First-principles data

Formula	Symmetry	System	observed	Theory	Remark	Result
orthorhombic IrCo2	Pnma	-	-	r2SCAN meta-GGA	-	mean Bader charge (Co) 0.34 e; mean Bader charge (Ir) -0.67 e
monoclinic Hg3LiRb2F12	C2	-	-	r2SCAN meta-GGA	-	cohesive energy 2.69 eV/atom; density 5.00 g/cm³
monoclinic TiZr2Se6	C2/m	-	-	HSE06+SOC	-	undoped Seebeck coefficient (third, 300 K) 34 μV/K; undoped Seebeck coefficient (third, 600 K) 254 μV/K; undoped Seebeck coefficient (third, 900 K) 268 μV/K
orthorhombic Ga4Rh3Ni	Fmmm	-	-	r2SCAN meta-GGA	-	mean Bader basin volume (Ni) 12.2 Å³; mean Bader basin volume (Rh) 16.3 Å³; mean Bader basin volume (Ga) 11.2 Å³
monoclinic SnMgAsP	Cc	-	-	r2SCAN+rVV10	-	elastic constant (C44) 38.0 GPa; elastic constant (C55) 37.9 GPa; elastic constant (C66) 17.9 GPa; elastic constant (C15) -0.4 GPa; elastic constant (C25) 0.2 GPa; elastic constant (C35) -0.6 GPa
AgInGeSe4	I-4	electrons	-	r2SCAN+SOC	-	highest power factor over relaxation time (300 K) 1.5 ×10¹⁰ W/(m K² s); highest power factor over relaxation time (600 K) 4.1 ×10¹⁰ W/(m K² s); highest power factor over relaxation time (900 K) 10 ×10¹⁰ W/(m K² s)
BaBiS3	P212121	-	-	r2SCAN meta-GGA	-	r2SCAN gap without the coupling 1.10 eV
Ti4C2GeAl	P-6m2	-	-	DFT (PBEsol)	-	bulk modulus 156 GPa
monoclinic VK2Br6	C2/m	-	-	r2SCAN+U+rVV10	-	electron effective mass 1.40 electron masses
tetragonal InFeTi2	P4/mmm	-	-	r2SCAN meta-GGA	-	colour CIELAB (L*) 77; colour CIELAB (a*) -1; colour CIELAB (b*) 1; colour CIELAB (C*) 1
hexagonal ordered Hf0.5Zr0.5Sb0.5P0.5	P-6m2	-	-	DFT (PBEsol)	-	lowest optical phonon at the zone centre (negative if imaginary) 85.99 cm⁻¹
WNb6	I4/mmm	-	-	PET-OMat-S (machine-learned potential)	-	volume 17.9 Å³ per atom
triclinic Ag2BaGeSeS3	P1	-	-	r2SCAN+SOC	The undoped crystal's own electrons and holes change the coefficient by 10 μV/K or more up to 10¹⁸ per cm³ at 900 K, and the second set's often at heavier doping and lower temperature too. Those values hang on the gap, and on giving electrons and holes the same relaxation time. r2SCAN usually makes a gap too narrow. HSE06 gives these bands a gap of 1.46 eV	undoped Seebeck coefficient (best conducting, 600 K) -99 μV/K; undoped Seebeck coefficient (best conducting, 900 K) -53 μV/K; undoped Seebeck coefficient (second, 600 K) -42 μV/K; undoped Seebeck coefficient (second, 900 K) -10 μV/K; undoped Seebeck coefficient (third, 600 K) -272 μV/K; undoped Seebeck coefficient (third, 900 K) -194 μV/K
tetragonal Zn3La4Sb8	I-42m	-	-	r2SCAN+rVV10	metallic, and in good metals electrons carry most of the heat	bulk over shear modulus 1.71; longitudinal sound speed 3.94 km/s; transverse sound speed 2.26 km/s; mean sound speed 2.51 km/s; Debye temperature 248 K; minimum lattice thermal conductivity 0.52 W/(m K)
hexagonal Zr7Hf2	P-62m	-	-	r2SCAN meta-GGA	-	calculated band gap 0.00 eV
amorphous SiO2/largely crystalline HfO2 with an oxide layer of 75% Ga and 25% Sm	-	-	-	r2SCAN meta-GGA	a learned potential made the glass	threshold shift -0.118 V; added thickness 2.272 Å; energy per cation from its crystalline oxide 0.191 eV
B2 MnNi	-	ε_[110] = +1.6%, uniaxial	-	HSE06 hybrid DFT	-	lowest optical phonon at the zone centre (negative if imaginary) 244.4 cm⁻¹
C15 Ni2Gd	-	-	-	r2SCAN meta-GGA	-	interband ε2 (3 eV) 17; interband ε2 (5 eV) 7.4
wurtzite cadmium selenide	P6_3mc	-	bulk modulus = 55 GPa	r2SCAN+rVV10	-	highest mode slope 5.7 cm-1/GPa; highest mode Gruneisen parameter 1.64; least Gruneisen parameter of modes from 50 cm-1 0.7; bulk modulus 54 GPa
half-Heusler PtMgSb	F-43m	-	-	PBEsol+SOC	-	lowest optical phonon at the zone centre (negative if imaginary) 140.3 cm⁻¹
FePtNi	C2	(100) surface, 8.5 Å film	-	HSE06 hybrid DFT	-	calculated band gap 0.00 eV
tetragonal ZnRa2Ge2O7	P-42_1m	-	-	r2SCAN meta-GGA	-	field gradient Vzz (Ra) 18.2 ×10²¹ V/m²; field gradient's asymmetry (Ra) 0.63; field gradient Vzz (Zn) 5.23 ×10²¹ V/m²; field gradient's asymmetry (Zn) 0.00; quadrupole coupling size (Zn) 15.4 MHz; highest NQR line (Zn) 4.63 MHz
orthorhombic Ga2MgSr	Pnma	-	-	r2SCAN meta-GGA	-	resistivity times mean free path along worst axis 43.1 ×10⁻¹⁶ Ω m²
orthorhombic PdFe5	Cmmm	-	-	r2SCAN meta-GGA	-	shear modulus 58 GPa; Young's modulus 156 GPa